First-principles data

We ran r2SCAN on B2 MoW and found that its room-temperature resistivity is 6.2 uOhm cm.
When cubic Ca₃NSi in Pm-3m (on the lattice of Ca3GeN) is calculated with PBEsol, the room-temperature resistivity is 65.7 uOhm cm.
We ran r2SCAN on hexagonal B₂Re (-0.5% uniaxial strain along [0001]) and found that its room-temperature resistivity is 6.0 uOhm cm.
We ran r2SCAN on Ta2AuC in P63/mmc and found that its room-temperature resistivity is 19.8 uOhm cm.
We ran PBEsol on tetragonal ThBiAs (thorium bismuth arsenide) in P4/nmm and found that its room-temperature resistivity is 14.8 uOhm cm.
We ran PBEsol on trigonal Pt-Al compound Pt₂Al₃ in P-3m1 (at 10 GPa) and found that its room-temperature resistivity is 5.3 uOhm cm.
We ran PBEsol on CuRh in P-3m1 (on the lattice of RuRh) and found that its room-temperature resistivity is 13.0 uOhm cm.
We ran PBEsol on HfTaC2 in P4/mmm (1 + 1 superlattice) (remark: doubtful) and found that its room-temperature resistivity is 14.9 uOhm cm.